[HISS] TiCuAl2 in R3m: unit cell volume (hexagonal axes, 12 atoms) = 179.0 Å³
[PBEsol] CoAu6Al in P4/mmm (remark: not the ground state): unit cell volume (Z = 1) = 128.0 Å³
[r2SCAN+rVV10] Cs2NaBiCl6 in I4/m: unit cell volume = 623.8 Å³, number of atoms in the cell = 20
[r²SCAN] Ta2Ti3Ru7 in P3m1: unit cell volume (Z = 1) = 184.3 Å³
[GFN1-xTB (tight binding)] ordered Ga0.8Al0.2P in I-4: unit cell volume = 445.3 Å³, number of atoms in the cell = 20
[r2SCAN+D3(BJ)] TaS2H in R3m: unit cell volume (hexagonal axes) = 180.2 Å³, number of formula units Z = 3
[PBEsol] VMn2H2 in P-3m1: unit cell volume (5 atoms) = 38.20 Å³
[r2SCAN+rVV10] BaAg2Sb2 in C2/m: unit cell volume = 269.4 Å³, number of formula units Z = 2, volume per atom = 26.94 Å³
[r²SCAN] KTaO3 in R-3: unit cell volume (hexagonal axes, 30 atoms) = 456.3 Å³
[r2SCAN+U] V6Si2O13 in P-1: unit cell volume = 238.1 Å³, number of atoms in the cell = 21, volume per atom = 11.34 Å³
[HSE06] Cu3Au-type MnNi3: unit cell volume (Z = 1) = 46.37 Å³
[HISS] HfNbW2Si2 in Amm2: unit cell volume (12 atoms) = 190.4 Å³
[HSE06] SrInGeH in P3m1: unit cell volume (Z = 1) = 87.94 Å³, volume per atom = 21.99 Å³
[r²SCAN] CoAl4 in I4/m: unit cell volume = 137.9 Å³, number of formula units Z = 2
[WC] B3As2Sb in I-4m2: unit cell volume = 179.4 Å³, number of atoms in the cell = 12, volume per atom = 14.95 Å³
[r²SCAN] B5N4As in Imm2: unit cell volume (20 atoms) = 144.7 Å³, volume per atom = 7.237 Å³
[HSE06] Na2ZnPH in P21/m: unit cell volume (Z = 2) = 171.9 Å³
[r²SCAN] Hf3AuC in Cmcm: unit cell volume (Z = 4) = 348.0 Å³
[r2SCAN+U+rVV10] NiGeO3 in R-3: unit cell volume (hexagonal axes, Z = 6) = 286.8 Å³, volume per atom = 9.560 Å³
[r2SCAN+rVV10] Cs2SnTe5 in I4/mcm: unit cell volume (32 atoms) = 1265 Å³
[r²SCAN] PdSnS in Pca21: unit cell volume = 235.6 Å³, number of formula units Z = 4, volume per atom = 19.63 Å³
[optB88-vdW] Si2GeC in P-4m2: unit cell volume (4 atoms) = 62.07 Å³, volume per atom = 15.52 Å³
[PBE] Sc3LaO6 in R3: unit cell volume (hexagonal axes) = 389.9 Å³, number of atoms in the cell = 30
[optPBE-vdW] TaW3Pt2 in Cmmm: unit cell volume = 195.4 Å³, number of formula units Z = 2
[HSE06] HfSe2S in P21/m: unit cell volume = 192.6 Å³, number of formula units Z = 2, volume per atom = 24.08 Å³
[PBEsol] Cu: unit cell volume = 45.74 Å³, number of atoms in the cell = 4, volume per atom = 11.43 Å³
[SCAN+rVV10] YSeF in C2/m: unit cell volume = 251.6 Å³, number of atoms in the cell = 12
[MACE-MPA-0 (machine-learned potential)] GaInPAs in R3m: unit cell volume (hexagonal axes) = 303.7 Å³, number of atoms in the cell = 12, volume per atom = 25.31 Å³
[PBE+U] EuMgF4 in Cmcm: unit cell volume (24 atoms) = 342.2 Å³, volume per atom = 14.26 Å³
[r2SCAN+rVV10] HgCdTeS in R3m: unit cell volume (hexagonal axes, 12 atoms) = 356.9 Å³
[r2SCAN+SOC] Ru3Zn in Pmmm: unit cell volume = 53.94 Å³, number of formula units Z = 1
[PBEsol] ordered PbSe0.2Te0.8 in I4/mmm: unit cell volume = 649.3 Å³, number of atoms in the cell = 20